Crystal  Symmetry  Theory  ρλ along the worst axis [×10⁻¹⁶ Ω m²]
Mg4Ni2Sn5  P2/m  r2SCAN  21.6
NiPSe4  C2/m  r2SCAN+rVV10  41.6